Calculated properties

HSE06@PBE run on rosiaite (lead metaantimonate), under uniaxial strain of +1.5% in the [1-100] direction, other dimensions fixed finished: calculated Eg^dir = 3.408 eV
r2SCAN run on tetragonal LaNi2Cu2 in No. 139 finished: unscreened Drude plasma frequency ħω_p = 4.08 eV, smallest principal value of unscreened ħω_p = 3.65 eV, lowest plasmon frequency = 11.12 eV, solar absorptance at zero transmittance = 41 %, T_vis of a 10 nm film = 20 %, width of the photon-energy range with hyperbolic dispersion = 0.00 eV
r2SCAN+rVV10 run on monoclinic BiAlS3 in No. 14 finished: first-order pressure coefficient of the electronic gap = -140 meV/GPa, calculated ∂Eg/∂(ln V) = 3.64 eV, calculated hydrostatic deformation potential of the lowest direct gap (dE/d ln V) = 3.17 eV, bulk modulus (K) = 26.1 GPa
r2SCAN run on monoclinic Cu4Zn5Ga in No. 12 finished: mean atoms-in-molecules (AIM) charge on Cu = -0.20 e, mean atoms-in-molecules (AIM) charge on Zn = 0.12 e, mean atoms-in-molecules (AIM) charge on Ga = 0.20 e
r2SCAN run on V7Fe in I4/mmm finished: plasma energy = 4.68 eV, RMS Fermi velocity = 3.21 ×10⁵ m/s, interconnect figure of merit ρλ = 7.51 ×10⁻¹⁶ Ω m², smallest intraband plasma frequency = 3.27 eV, max. plasma freq. = 5.24 eV, resistivity–mean free path product along the best axis = 5.95 ×10⁻¹⁶ Ω m²
WC run on Li2InAlSe4 in I-4 finished: calculated Eg^dir = 2.167 eV
r2SCAN run on hexagonal Na6WP4 in No. 186 (remark: signs depend on the cell's orientation) finished: ionic Pockels tensor component r33^ion = -0.13 pm/V, ionic Pockels tensor component r13^ion = -0.93 pm/V, ionic Pockels tensor component r51^ion = 0.00 pm/V
r2SCAN+rVV10 run on tetragonal ScHg2Sn in No. 123 finished: bulk elastic modulus = 77 GPa
r2SCAN with HSE06 band edges run on W2O3(PO4)2 in Pnma finished: p-type doping limit above the VBM = 1.96 eV
r2SCAN run on BeGeN2 in I-42d, +0.8% biaxial strain in the (001) plane finished: E(ε) − E(0) = 1.175 meV/atom, mean in-plane stress σ∥ (positive = tensile) = 2.814 GPa
r2SCAN run on YAuSe2 in Pc finished: energy above the ground-state hull = 104 meV/atom, cohesive energy of the solid = 4.45 eV atom⁻¹, crystal density = 7.80 g/cm3, E_form (SOC) = -1.297 eV atom⁻¹
HSE06 run on cubic FrAu in No. 221 finished: calculated min. direct gap = 1.84 eV, calculated electronic band gap Eg with SOC included = 1.08 eV, calculated smallest same-k valence-to-conduction gap with SOC = 1.70 eV
r2SCAN run on orthorhombic ScFeOs in No. 74 finished: Sc magnetic moment = -0.35 μ_B, Fe magnetic moment = 2.74 μ_B, Os magnetic moment = 0.34 μ_B
B3PW91 run on orthorhombic MgTa2S4 in No. 44, pressure: 4 GPa finished: calculated Eg = 1.03 eV
PBEsol run on hexagonal lanthanum indium oxide (LaInO3) in No. 194, +1.2% (0001) biaxial strain (remark: without LO-TO splitting) finished: highest phonon wavenumber at q = 0 (without LO–TO splitting) = 625 1/cm
r2SCAN+rVV10 run on Rb4ScNp3Te8 in R-3m finished: centroid of the occupied Np 5f PDOS (E_VBM = 0) = -0.62 eV, tellurium 5s occupation number per atom = 1.7, centroid of the occupied Te 5s PDOS (E_VBM = 0) = -10.57 eV, tellurium 5p occupation number per atom = 4.7, centroid of the occupied Te 5p PDOS (E_VBM = 0) = -2.22 eV
r2SCAN with HSE06 band edges run on monoclinic CaZn3O4 in No. 8, N_O, 2a position (0.31, 0, 0.29), optimal growth conditions for forming this defect (remark: further charges may be stable) finished: formation energy (EF = Eg/2) = 2.21 eV
r2SCAN with HSE06 band edges run on LaInS3 in Pnma, Mg on In's site, in the growth that favours it most (remark: further charges may be stable) finished: formation energy (EF = Eg/2) = 0.32 eV
r2SCAN+U run on triclinic CaFeV(P2O7)2 in No. 1 (remark: Some of its fitted couplings may be false, so none of these values can be relied on) finished: TC = 5.4 K, mean-field estimate of the ordering temperature = 13 K, Curie-Weiss temperature θCW = -10 K
r2SCAN run on Mg2Cu2Ge in C2/c finished: principal component of the electric field gradient at the magnesium site = -1.10 ×10²¹ V/m², quadrupole asymmetry parameter for magnesium = 0.93, Mg quadrupolar coupling constant CQ (absolute value) = 5.27 MHz, highest ν_NQR(Mg) = 1.41 MHz, principal component of the electric field gradient at the copper site = 3.39 ×10²¹ V/m², quadrupole asymmetry parameter for copper = 0.38
r2SCAN+U run on monoclinic SrV2SbO8 in No. 12 finished: C_abs/V of a small sphere in water (400–700 nm) = 5.3 μm²/μm³, C_abs/V of a small sphere in water (700–1350 nm) = 8.8 μm²/μm³
r2SCAN+rVV10 run on triclinic C12H18Cl2N2O2 in No. 2 finished: CBM effective mass = 3.70 m0
r2SCAN run on MgHf2Rh4Zn in R-3m, (10-11) surface, ending in half a plane of Mg over Rh finished: work function = 3.76 eV
r2SCAN run on tetragonal dipalladium silicide (Pd2Si) in No. 139 finished: net magnetization = 0.00 μ_B/atom